Ta2ZnO6 in P42/mnm, #136, electrons in the conduction band | r2SCAN + SOC | maximum S²σ/τ at 300 K: 20 ×10¹⁰ W/(m K² s) | maximum S²σ/τ at 600 K: 40 ×10¹⁰ W/(m K² s) | maximum S²σ/τ at 900 K: 50 ×10¹⁰ W/(m K² s)
film of tetragonal MgAs4 (100) on tetragonal SnO (001) | r2SCAN+rVV10 | separation work: 0.26 J m-2 | minimum distance across the interface d_min: 2.91 Å | interface dipole potential step ΔV: 0.45 eV
Cr(110) on HfO2(001) (tetragonal zirconia structure) | r2SCAN+rVV10 with HSE06 band edges | electron injection barrier: 1.76 eV
Sc3ZnCa3S8 in R-3m, #166 | r2SCAN meta-GGA | Ca 3d partial density of states at the Fermi level per eV per Ca atom: 0.24 | Zn 3d partial density of states at the Fermi level per eV per Zn atom: 0.001 | Sc 3d partial density of states at the Fermi level per eV per Sc atom: 0.79 | S 3p partial density of states at the Fermi level per eV per S atom: 0.024